DFT results

PtZnSn2 in P-3m1 / PBE / unit cell volume 87.48 Å³ / number of atoms in the cell 4
Ba4Sb4I3 in I4/mmm / optB86b-vdW / cell volume 828.3 Å³ / number of formula units Z 2
Sr2TiVO6 in P4/mmm / PET-OMat-S (machine-learned potential) / conventional cell volume 121.0 Å³ / number of atoms in the cell 10
PdPtFe2 in P4/mmm / PET-OMat-S (machine-learned potential) / unit cell volume 55.58 Å³ / number of formula units Z 1 / volume per atom 13.89 Å³
AgSbOS in P3m1 / MACE-MPA-0 (machine-learned potential) / conventional cell volume 236.3 Å³ / number of atoms in the cell 12
WSrO4 in P4/nbm / r2SCAN / unit cell volume (12 atoms) 174.7 Å³
Ga2In2SSe3 in P3m1 / r2SCAN+D4 / unit cell volume 210.5 Å³ / number of formula units Z 1
InGaCdO4 in R3m / r2SCAN / volume of the conventional unit cell (hexagonal axes, Z = 3) 269.6 Å³ / volume per atom 12.84 Å³
Ba2BiSbO6 in Fm-3m / r2SCAN / unit cell volume 631.2 Å³ / number of atoms in the cell 40
ZnCs2Ge3Se8 in P212121 / revPBE+D3 / unit cell volume (Z = 4) 1637 Å³ / volume per atom 29.23 Å³
MoTiCN in P-6 / r2SCAN / volume of the conventional unit cell 130.0 Å³ / number of formula units Z 3
ZnPbS2 in P-6m2 / rev-vdW-DF2 / unit cell volume 226.3 Å³ / number of atoms in the cell 8
ZnPt4Ca2Sb3 in P-4m2 / r2SCAN / volume of the conventional unit cell 215.0 Å³ / number of formula units Z 1
AlRh2Si2 in P-3m1 / r2SCAN / cell volume 71.80 Å³ / number of atoms in the cell 5
Cs2YbBr4 in I4/mmm / r2SCAN+rVV10 / cell volume (Z = 2) 562.5 Å³
RbTlF2 in Amm2 / PBEsol / unit cell volume (8 atoms) 181.2 Å³